First-principles data

At the r2SCAN+U level, F6Mn2Ni in C2/c, #15 shows a cell volume V of 441.0 Å³, a number of formula units Z of 4 and a volume per atom of 12.25 Å³. According to EAM (force field), AlFeMo in I4mm, #107 has a unit cell volume (6 atoms) of 86.43 Å³ and a volume per atom of 14.41 Å³. According to DFT-PBE, Rh2Sn in Pnma, #62 has a unit cell volume (Z = 4) of 193.8 Å³ and a volume per atom of 16.15 Å³. According to DFT-r2SCAN, TaTc2Si in Fm-3m has a unit cell volume of 231.2 Å³ and a number of formula units Z of 4. At the DFT-r2SCAN level, La2O4SeTeY2 in Amm2, #38 shows a unit cell volume (Z = 2) of 400.7 Å³. According to r2SCAN+rVV10, K2PaSrTe4 in P2/m, #10 has a unit cell volume of 301.2 Å³ and a number of atoms in the cell of 8. At the DFT-PBE level, BiCs in P21/c, #14 shows a volume of the conventional unit cell (16 atoms) of 849.8 Å³ and a volume per atom of 53.11 Å³. At the DFT-r2SCAN level, CaO3Zn2 in P63mc, #186 shows a unit cell volume of 162.7 Å³ and a number of formula units Z of 2.